DFT results

Ga8As5SeSb2 in P1, closely spaced dopants; MS1 (remark: doubtful: it includes the strain energy of another functional's geometry); pair interaction energy E_int (negative values indicate attraction): 0.187 eV
Mg7CuPb4 in Imm2, closely spaced dopants; SevenNet-l3i5 (machine-learned potential); pair interaction energy E_int (negative values indicate attraction): 0.002 eV
In8P2SnAs5 in P2, closely spaced dopants; DFT (PBEsol) (remark: doubtful); pair interaction energy E_int (negative values indicate attraction): -0.274 eV